- Ta2WRu4Co (No. 12): DFT-r2SCAN unit cell volume (Z = 2) 232.3 Å³
- AlIn (No. 123): PET-OMat-S (machine-learned potential) (remark: doubtful: it relaxed to a cell whose proportions differ from the given one's by over 8%) cell volume V (2 atoms) 44.12 Å³
- La2Te2S (No. 62): r2SCAN+rVV10 cell volume V 614.8 Å³, number of atoms in the cell 20
- ScInSe2 (No. 194): DFT-HSE06 conventional cell volume 203.9 Å³, number of atoms in the cell 8, volume per atom 25.49 Å³
- GeSc3SbS7 (P3m1): rVV10 unit cell volume (Z = 1) 267.7 Å³, volume per atom 22.31 Å³
- Mg2ZnTe3 (No. 9): DFT-HSE06 unit cell volume (Z = 4) 771.3 Å³
- UO3 (P212121): DFT-r2SCAN volume of the unit cell 215.8 Å³, number of formula units Z 4, volume per atom 13.49 Å³
- ScCuS2 (P3m1): LAK conventional cell volume 75.58 Å³, number of formula units Z 1
- LaWO4Cl (No. 14): DFT-r2SCAN conventional cell volume 471.8 Å³, number of atoms in the cell 28
- Rh3P2 (P-4m2): DFT-HSE06 unit cell volume (Z = 1) 67.98 Å³
- Mg2Zn2SnSiO8 (No. 12): DFT-r2SCAN conventional cell volume 294.2 Å³, number of atoms in the cell 28, volume per atom 10.51 Å³
- SrRuCuZn (R3m): PET-OMat-S (machine-learned potential) conventional cell volume (hexagonal axes) 257.0 Å³, number of atoms in the cell 12
- η-Ti3N2 (R-3m): DFT-HSE06 cell volume (hexagonal axes, Z = 3) 168.6 Å³, volume per atom 11.24 Å³
- PbSi2N4 (No. 11): DFT-PBEsol cell volume 181.4 Å³, number of formula units Z 2
- ZnTiF6 (R-3): DFT-r2SCAN unit cell volume (hexagonal axes) 309.8 Å³, number of atoms in the cell 24
- YbNi4Cd (No. 216): OFR2 cell volume (Z = 4) 321.8 Å³